DFT results

When Pd9Cu2Au [P4/mmm] is calculated with r²SCAN, the plasma energy is 5.82 eV, the root-mean-square Fermi velocity is 4.16 ×10⁵ m/s, the ρλ is 7.74 ×10⁻¹⁶ Ω m², the minimum plasma energy ħω_p is 5.59 eV, the ωp,max is 5.94 eV and the resistivity × MFP along the best axis is 7.32 ×10⁻¹⁶ Ω m². We ran r²SCAN on K2AgF4 [Cmce] and found that its μ_0M_s is 0.095 T. We ran r2SCAN+U+rVV10 on Ag3Mn2Br8 [C2/m] and found that its μ_0M_s is 0.29 T and its electron spin polarisation at εF is 98 %. We ran r2SCAN+rVV10 on the (100) C3H6MnN4O4 surface [Pca21] (top layer a half-occupied layer of H, then O, from the bulk band edges) and found that its surface IP is 4.97 eV. We ran r2SCAN+rVV10 with HSE06 band edges on cubic Li2Se (111) deposited on α-Bi2Ti4O11 (100) and found that its band offset VBM(Li2Se) − VBM(Bi2Ti4O11) is 1.87 eV and its band offset CBM(Li2Se) − CBM(Bi2Ti4O11) is 1.99 eV. When Zn2NiSeO6 [C2/c] is calculated with r2SCAN+U, the average second-order on-site IFC of Zn atoms is 179 N/m, the average second-order on-site IFC of Ni atoms is 232 N/m, the average second-order on-site IFC of Se atoms is 621 N/m and the average second-order on-site IFC of O atoms is 245 N/m. When Fe2NbV3(PO4)6 [P1] is calculated with r2SCAN+U, the formation energy is -2.49 eV atom⁻¹. When SrTi4(PO4)6 [R-3] is calculated with r²SCAN, the static εr is 16.0.